Computed values

Q: What does DFT (r2SCAN) give for Al4PdIr3 (P4/mmm, No. 123)?
A: The real part of the dielectric function at 633 nm is -2.6 and the imaginary part of the dielectric function at 633 nm is 11.